Calculated properties

We ran PBEsol+DMFT on SrNiSi2 in Cmcm and found that its electronic heat capacity coefficient γ is 4.536 mJ/(mol K²). When Sr$_{2}$RuGa in R3m, rhombohedral (under biaxial strain of +1.5% in the (0001) plane) is calculated with PBEsol+DMFT, the electronic heat capacity coefficient γ is 10.664 mJ/(mol K²). When RhAgIr$_{6}$ in P4/mmm, tetragonal is calculated with PBEsol+DMFT, the electronic heat capacity coefficient γ is 25.440 mJ/(mol K²). We ran PBEsol+DMFT on Co$_{5}$In$_{2}$Ni in R3m, rhombohedral and found that its electronic heat capacity coefficient γ is 140.40 mJ/(mol K²).